First-principles data

Task: estimate the rVV10 result for a sheet of Zr2VTe6 [C2/m] (1 layer).
Answer: total magnetic moment per atom 0.18 Bohr magnetons per atom

Task: estimate the r²SCAN result for calcium digermanide (CaGe2) [P-3m1, trigonal].
Answer: B_0 57 GPa

Task: estimate the r2SCAN+rVV10 result for BaYAuTe2S [Cmcm].
Answer: convex hull distance ΔE_hull 73 meV atom⁻¹, cohesion energy 4.65 eV atom⁻¹, calculated density 6.87 g/cc and formation energy per atom including spin-orbit coupling -1.561 eV atom⁻¹

Q: What does r²SCAN give for Al5Co3Ti [Imm2, orthorhombic]?
A: The DOS near E_F (about ±0.2 eV) is 0.529 states/eV per atom.